Crystal  Space group  System  Theory  ρλ along the c-axis [10⁻¹⁶ Ω m²]
tetragonal RuW2Mo3  #123  same cell size and shape as Ta3W2Ru  PBEsol  12.82
HfNi2Cu  I-4m2  -  r²SCAN  24.30
BaMgGa  P4/nmm  on the lattice of BaMgSi  PBEsol  63.26
hexagonal AlTi2  #194  -  PBEsol  9.611
tetragonal Ru3Ta2Lu  #123  -  r²SCAN  25.46
tetragonal PtRh2Zn  #139  -  r²SCAN  18.31